Ag2CdSiS4 (Pmn21), S vacancy, site 2a at 0 0.39 0.87 | r2SCAN with HSE06 band edges | E_ZPL (hole capture, initial charge -1) 1.82 eV | d_FC (hole capture, initial charge state -1) 0.32 eV | avg. phonon energy (h⁺ capture at q = -1) 28 meV | crossing-point barrier for nonradiative multiphonon hole capture by the center in charge state -1 1.77 eV | emission maximum assuming radiative hole capture by a center of charge -1 1.50 eV | full width at half maximum of the emission band at 300 K for hole capture at charge -1 0.32 eV
HfNb3O6 (No. 148), missing Nb atom | r2SCAN with HSE06 band edges (remark: further charges may be stable) | zero-phonon line energy E_ZPL for capture of an electron by the defect with charge 0 1.09 eV | lattice reorganization energy λ (e⁻ capture, initial q = 0) 0.48 eV | average vibrational quantum for electron capture by a centre of charge 0 62 meV | S (Huang–Rhys, lower bound) for e⁻ capture at q = 0 7.8 | classical NMP barrier (e⁻ capture, initial charge state 0) 0.19 eV | emission peak energy for radiative electron capture in charge state 0 0.61 eV
Zn3Mo2O9 (No. 11), substitutional N on the O site, 2e Wyckoff site, (x, y, z) = (0.34, 0.25, 0.74) | r2SCAN with HSE06 band edges | zero-phonon line energy E_ZPL for capture of an electron by the defect with charge 0 2.86 eV | lattice reorganization energy λ (e⁻ capture, initial q = 0) 0.88 eV | average vibrational quantum for electron capture by a centre of charge 0 78 meV | S (Huang–Rhys, lower bound) for e⁻ capture at q = 0 11.2 | classical NMP barrier (e⁻ capture, initial charge state 0) 1.12 eV | emission peak energy for radiative electron capture in charge state 0 1.98 eV
α-LaB3O6, missing B atom, 4e Wyckoff site, (x, y, z) = (0, 0.78, 0.25) | r2SCAN with HSE06 band edges (remark: further charges may be stable) | zero-phonon line energy E_ZPL for capture of an electron by the defect with charge -2 4.30 eV | lattice reorganization energy λ (e⁻ capture, initial q = -2) 1.31 eV | average vibrational quantum for electron capture by a centre of charge -2 103 meV | classical NMP barrier (e⁻ capture, initial charge state -2) 1.70 eV | emission peak energy for radiative electron capture in charge state -2 2.99 eV | emission linewidth at 300 K for electron capture by the -2 charge state 0.88 eV
anti-CdCl2-type Cs2O, substitutional Ba on the Cs site | r2SCAN+rVV10 with HSE06 band edges (remark: further charges may be stable) | E_ZPL (hole capture, initial charge 0) 2.06 eV | d_FC (hole capture, initial charge state 0) 0.55 eV | avg. phonon energy (h⁺ capture at q = 0) 21 meV | emission maximum assuming radiative hole capture by a center of charge 0 1.51 eV | full width at half maximum of the emission band at 300 K for hole capture at charge 0 0.41 eV